Crystal, Space group, Functional, Energy at which direct absorption first reaches 1 per micrometre [eV], Computed E_onset − E_g [eV], Energy at which direct absorption first reaches 10 per micrometre [eV], Coefficient of direct absorption for 589 nm light [per μm], Maximum theoretical PV efficiency for a 0.5-micrometer-thick absorber (direct absorption only) [%]
C6H12O4·H2O, C2, r2SCAN+rVV10 shifted to the HSE06 gap, 7.77, 0.35, 7.85, 0.00, 0.0